First-principles data

Crystal & Symmetry & Method & Total spin moment per formula unit [μB] \\
\hline
Ti-In-Bi compound Ti₆InBi & Pm3̄ & r2SCAN & 6.90 \\
Mn-Al compound MnAl₄ & Im3̄m & LDA & 0.00 \\
Ag-In compound Ag₈In₃ & C2/m & r2SCAN & 0.00 \\
Ge5V6O25 & R-3 & r2SCAN & 0.00 \\
sodium silver manganese chloride NaAg₄Mn₂Cl₁₂ & P1̄ & r2SCAN+U+rVV10 & 1.00 \\
Fe4CoGa & P4/mmm & LDA & 10.54 \\
BeAl₂SiN₄ & Pmn2₁ & r2SCAN & 0.00 \\
Rb₄Bi₄O₁₁F & P4/mmm & r2SCAN+rVV10 & 0.00 \\
calcium molybdenum oxide Ca₃MoO₆ & R3̄ & r2SCAN+rVV10 & 0.00 \\
cesium copper cadmium chloride Cs₃Cu₂CdCl₉ & C2/m & r2SCAN+U+rVV10 & 0.00 \\
Ca₃YCu₃O₆Cl₂ & I4mm & r2SCAN+rVV10 & 0.00 \\
CaMnSe2 & R-3m & r2SCAN & 0.00 \\